Formula & Symmetry & Theory & Calculated bandgap [eV] \\
\hline
Sr2Co(CO3)F5 & P21/c & r2SCAN+U & 3.14 \\